derived from AMSET without the carriers' screening of phonons (r2SCAN's bands fitted to HSE06's, with spin-orbit coupling), and from the phonons' Boltzmann equation (r2SCAN+rVV10) gives CuYTe2 (P2/m, monoclinic) a peak figure of merit with electrons at 600 K for the lattice scaled from 300 K of 0.291.

derived from AMSET without the carriers' screening of phonons (r2SCAN's bands fitted to HSE06's, with spin-orbit coupling), and from the phonons' Boltzmann equation (r2SCAN+rVV10) gives zirconium diselenide (P-3m1, trigonal) (temperature: 300) a peak figure of merit with electrons at 600 K for the lattice scaled from 300 K of 0.24.

derived from AMSET without the carriers' screening of phonons (r2SCAN's bands fitted to HSE06's, with spin-orbit coupling), and from the phonons' Boltzmann equation (r2SCAN+rVV10) gives Re2SeS3 (P-1, triclinic) a peak figure of merit with electrons at 600 K for the lattice scaled from 300 K of 0.084.